{"formula": "Cu3MgFe2O8", "sg": "No. 166", "xc": "r2SCAN", "unit cell volume (hexagonal axes, Z = 3) [Å³]": 423.4}
{"formula": "SiGe", "sg": "No. 156", "xc": "optB88-vdW", "cell volume V [Å³]": 131.6, "number of formula units Z": 3}
{"formula": "TlSbO3", "sg": "No. 148", "xc": "PBE", "remark": "doubtful", "cell volume (hexagonal axes, 30 atoms) [Å³]": 629.2}
{"formula": "InAlN2", "sg": "No. 122", "xc": "r²SCAN+rVV10", "cell volume V [Å³]": 202.2, "number of atoms in the cell": 16, "volume per atom [Å³]": 12.64}
{"formula": "GaAl3BP5", "sg": "No. 160", "xc": "r2SCAN", "unit cell volume (hexagonal axes) [Å³]": 562.4, "number of formula units Z": 3}
{"formula": "LaAc3Fe4O12", "sg": "No. 204", "xc": "r²SCAN+U", "unit cell volume [Å³]": 500.4, "number of atoms in the cell": 40}
{"formula": "Ba2ScNbSe6", "sg": "No. 225", "xc": "MACE-MPA-0 (machine-learned potential)", "unit cell volume (Z = 4) [Å³]": 1125}
{"formula": "Ti5Co4Cu", "sg": "P4/mmm", "xc": "PET-OMat-S (machine-learned potential)", "volume of the conventional unit cell (Z = 1) [Å³]": 134.8, "volume per atom [Å³]": 13.48}
{"formula": "vysotskite (PdS)", "sg": "P42/m", "xc": "HSE06", "cell volume V [Å³]": 275.0, "number of formula units Z": 8, "volume per atom [Å³]": 17.19}
{"formula": "W2GeSi3", "sg": "No. 38", "xc": "PBEsol", "volume of the conventional unit cell [Å³]": 164.9, "number of formula units Z": 2}
{"formula": "ZrNbTe4", "sg": "C2/m", "xc": "r²SCAN+D4", "volume of the conventional unit cell [Å³]": 350.6, "number of atoms in the cell": 12}
{"formula": "PdSnSe2", "sg": "No. 31", "xc": "r2SCAN", "unit cell volume [Å³]": 176.4, "number of formula units Z": 2}
{"formula": "La2AgIn3", "sg": "No. 8", "xc": "r2SCAN", "unit cell volume [Å³]": 329.2, "number of atoms in the cell": 12, "volume per atom [Å³]": 27.43}
{"formula": "SrAlSiN3", "sg": "No. 9", "xc": "r²SCAN+rVV10", "cell volume (24 atoms) [Å³]": 291.6, "volume per atom [Å³]": 12.15}
{"formula": "NiPt3Au4", "sg": "R-3m", "xc": "EAM (force field)", "volume of the conventional unit cell (hexagonal axes) [Å³]": 370.3, "number of atoms in the cell": 24, "volume per atom [Å³]": 15.43}
{"formula": "K3SI", "sg": "No. 221", "xc": "r²SCAN+rVV10", "volume of the conventional unit cell (Z = 1) [Å³]": 209.4}
{"formula": "magnesium silicon nitride", "sg": "No. 187", "xc": "PET-OMat-S (machine-learned potential)", "volume of the unit cell [Å³]": 40.35, "number of formula units Z": 1, "volume per atom [Å³]": 10.09}
{"formula": "Mg2Pb", "sg": "Fm-3m", "xc": "r²SCAN, at 300 K with vibrations", "unit cell volume (12 atoms) [Å³]": 324.1}
{"formula": "Nb3O2Cl5", "sg": "No. 58", "xc": "r²SCAN+rVV10", "conventional cell volume (Z = 4) [Å³]": 782.0}
{"formula": "ZrTiPt2Se6Te2", "sg": "No. 8", "xc": "rev-vdW-DF2", "conventional cell volume [Å³]": 568.3, "number of atoms in the cell": 24}
{"formula": "Ag5Te2Se", "sg": "No. 15", "xc": "r2SCAN", "unit cell volume (32 atoms) [Å³]": 838.3}
{"formula": "CaBe2As2", "sg": "P-3m1", "xc": "r²SCAN+rVV10", "cell volume [Å³]": 87.45, "number of formula units Z": 1, "volume per atom [Å³]": 17.49}
{"formula": "Ba2YZrO6", "sg": "No. 12", "xc": "MACE-MPA-0 (machine-learned potential)", "volume of the conventional unit cell [Å³]": 328.6, "number of atoms in the cell": 20}
{"formula": "silver arsenide", "sg": "No. 25", "xc": "r2SCAN", "unit-cell volume [Å³]": 71.60, "number of atoms in the cell": 4}